Simulation summary

Q: What does DFT (r2SCAN) give for the tetragonal Sc-Co-In compound Sc₂Co₂In(100) surface in P4/mbm?
A: The work function Φ is 3.4 eV.